| crystal | space group | system | method | 5 nm particle formation energy from slabs optimized with a machine learning potential rather than DFT [eV/atom] |
|---|---|---|---|---|
| CrNi5 | C2/m, #12 | face: (3 1 0) | r2SCAN+rVV10, with faces that a learned potential relaxed and DFT didn't | 0.267 |
| LaPd5Si | P4/mmm, #123 | - | r2SCAN, with faces that a learned potential relaxed and DFT didn't | -0.525 |
| ordered Mg0.625Hg0.375 | P63/mcm, #193 | face: (0 0 1) | r2SCAN, with faces that a learned potential relaxed and DFT didn't | -0.086 |
| Fe8B2Sb | P422, #89 | - | r2SCAN, with faces that a learned potential relaxed and DFT didn't | 0.219 |